Computed values

Within r²SCAN+U, NaNiRhCl6 (sodium nickel rhodium chloride) in P-31c is found to have a magnetisation of 0.12 T.

cubic SrTiO3(110) on top of tetragonal Si3Ge(112) [diamond structure (110)] was studied in r²SCAN+rVV10, where its work of separation equals 1.80 J/m², its shortest distance across equals 1.71 Å and its interface dipole equals -1.24 eV.

Zr3Ta2Ga3 intermetallic in P63/mcm was studied in r2SCAN, where its plasma frequency equals 2.55 eV, its rms Fermi velocity equals 3.45 ×10⁵ m/s, its resistivity times mean free path equals 29.0 ×10⁻¹⁶ Ω m², its lowest plasma frequency equals 2.22 eV, its highest plasma frequency equals 3.09 eV and its resistivity times mean free path along best axis equals 23.3 ×10⁻¹⁶ Ω m².

Within PET-OMAD-S (machine-learned potential), Hg7Cd5S10Se2 in Pm is found to have a shear modulus (Hill average) of 14.83 GPa, a Young's modulus (Hill average) of 40.99 GPa, a highest zone-centre vibration of the computed cell of 286.1 cm⁻¹, an energy of mixing from Cd6S5Se and Hg6S5Se in the R3m structure of 2.303 meV/atom, a Poisson's ratio (Hill average) of 0.382 and a longitudinal speed of sound in a polycrystal of 3.423 km/s.

SrGa2Al2 intermetallic in I4/mmm was studied in r2SCAN, where its wavelength (dip in reflectance) equals 720 nm and its reflectance (dip in reflectance) equals 47 %.

Within r²SCAN+rVV10, tetragonal IrO2(100) on top of hexagonal ScB2(10-11) is found to have a work of separation of 4.87 J/m², a shortest distance across of 1.43 Å and a contact potential of 2.27 eV.

The (101) surface of Cu2BeI4 in I-42m was studied in r²SCAN+rVV10, where its surface energy equals 0.24 J/m².

Within r2SCAN, Sc5HfZn4 intermetallic in P4/mmm is found to have an electrons per atom (filled shells, Sc 3d) of 2.1, a band centre from the Fermi level (filled shells, Sc 3d) of -1.45 eV, an electrons per atom (filled shells, Hf 5d) of 3.2, a band centre from the Fermi level (filled shells, Hf 5d) of -1.04 eV, an electrons per atom (filled shells, Zn 3d) of 9.9 and a band centre from the Fermi level (filled shells, Zn 3d) of -7.24 eV.

Within r²SCAN+rVV10, Y6CuBi2 intermetallic in P-62m is found to have an electrons per atom (filled shells, Bi 6p) of 3.8 and a band centre from the Fermi level (filled shells, Bi 6p) of -3.16 eV.

LiCa2CuH6 (lithium calcium copper hydride) in Fm-3m was studied in r2SCAN, where its field gradient Vzz (Li) equals 0.00 ×10²¹ V/m², its field gradient Vzz (Ca) equals 0.00 ×10²¹ V/m², its field gradient Vzz (Cu) equals 0.00 ×10²¹ V/m², its field gradient Vzz (H) equals 0.37 ×10²¹ V/m², its field gradient's asymmetry (H) equals 0.00 and its quadrupole coupling size (H) equals 0.025 MHz.

A neutral K interstitial in K3Ag3Sb2 in R-3m (32-atom cell, from the pure elements) was studied in r²SCAN+rVV10, where its defect formation energy equals 1.02 eV.

Na5SiAs3 in P21/c was studied in r2SCAN, where its nearest neighbours (Si–As) equals 2.36 Å and its nearest neighbours (Na–As) equals 2.92 Å.

Sr2CuRhO6 (strontium copper rhodium oxide) in I4/m was studied in r2SCAN, where its field gradient Vzz (Sr) equals -5.18 ×10²¹ V/m², its field gradient's asymmetry (Sr) equals 0.00, its quadrupole coupling size (Sr) equals 38.2 MHz, its highest NQR line (Sr) equals 6.37 MHz, its field gradient Vzz (Cu) equals -4.49 ×10²¹ V/m² and its field gradient's asymmetry (Cu) equals 0.00.

Within r²SCAN-L, Mo6SnPt in Pm-3 is found to have a volume of 16.2 Å³ per atom.

K2ThS3 (potassium thorium sulfide) in C2/m was studied in r²SCAN+rVV10, where its energy above hull equals 0.0 meV/atom, its cohesive energy equals 4.89 eV/atom, its density equals 3.93 g/cm³ and its formation energy with spin-orbit coupling equals -1.986 eV/atom.

Conduction-band electrons in Sr4Nb2O9 (strontium niobium oxide) in P63/m was studied in r²SCAN + SOC, where its Seebeck coefficient at 900 K (doping 1e+18 per cm³) equals -766 μV/K, its Seebeck coefficient at 900 K (doping 1e+19 per cm³) equals -567 μV/K, its Seebeck coefficient at 900 K (doping 1e+20 per cm³) equals -369 μV/K and its Seebeck coefficient at 900 K (doping 1e+21 per cm³) equals -172 μV/K.

Sn2Cs2ICl5 in Amm2 was studied in r²SCAN+rVV10, where its nearest neighbours (Sn–Cl) equals 2.57 Å, its nearest neighbours (Sn–I) equals 3.13 Å and its nearest neighbours (Cs–Cl) equals 3.54 Å.

ZrFe5B2 (zirconium iron boride) in Immm was studied in r2SCAN, where its volume equals 11.2 Å³ per atom.

Within r2SCAN, Mo6Ni6C (molybdenum nickel carbide) in Fd-3m is found to have a field gradient Vzz (Mo) of 4.92 ×10²¹ V/m², a field gradient's asymmetry (Mo) of 0.04, a quadrupole coupling size (Mo) of 2.62 MHz, a highest NQR line (Mo) of 0.785 MHz and a field gradient Vzz (C) of 0.00 ×10²¹ V/m².

Within MS-B86bl, Nb2CuAl in I4/mmm is found to have a volume of 15.7 Å³ per atom.

Within r²SCAN+rVV10, Pb4GeTe5 in I4 is found to have an energy above hull of 26 meV/atom, a cohesive energy of 3.28 eV/atom, a density of 7.76 g/cm³ and a formation energy with spin-orbit coupling of -0.311 eV/atom.

InGaAl3N5 (indium gallium aluminum nitride) in R3m (biaxially strained by +1.5% in the (0001) plane) was studied in r2SCAN, where its calculated smallest direct gap equals 1.754 eV.

Within r2SCAN, NpCsBS4 in P21/m is found to have an electrons per atom (filled shells, Cs 5p) of 6.0, a band centre from the valence band top (filled shells, Cs 5p) of -8.07 eV, an electrons per atom (filled shells, Np 6d) of 2.2, an electrons per atom (filled shells, Np 5f) of 3.9, a band centre from the valence band top (filled shells, Np 5f) of -1.04 eV and an electrons per atom (filled shells, B 2p) of 2.3.

Within HSE06, the (102) ordered Ba0.75Sr0.25F2 surface in I4/mmm (outermost layer Ba3SrF8, subsurface Ba3SrF8, from the bulk band edges) is found to have a surface electron affinity of -0.49 eV.